Computed values

Mn6CN2 (space group P-31m) was studied in HSE (remark: doubtful), where its unit cell volume equals 119.0 Å³, its number of atoms in the cell equals 9 and its volume per atom equals 13.22 Å³.
Hf3ZrC2N2 (space group P4/mmm) was studied in MS0, where its conventional cell volume equals 96.15 Å³, its number of formula units Z equals 1 and its volume per atom equals 12.02 Å³.
CaBe2Ge2-type Ir2LaSi2 was studied in r²SCAN, where its unit cell volume equals 176.0 Å³ and its number of atoms in the cell equals 10.
Within r²SCAN, Mo2O9SbY (space group #15) is found to have a unit-cell volume (Z = 8) of 1621 Å³.
BeCd3SeTe3 (space group R3m) was studied in SevenNet-0 (machine-learned potential), where its unit cell volume (hexagonal axes) equals 747.8 Å³ and its number of formula units Z equals 3.
Hf3O8Sn (space group #121) was studied in GGA-PBEsol, where its conventional cell volume (24 atoms) equals 266.9 Å³.
Within GGA-PBEsol, Au2Ag3 (space group Fdd2) is found to have a volume of the conventional unit cell of 679.9 Å³ and a number of atoms in the cell of 40.
CaMg2O8P2 (space group #147) was studied in WC, where its unit-cell volume (Z = 1) equals 174.9 Å³ and its volume per atom equals 13.45 Å³.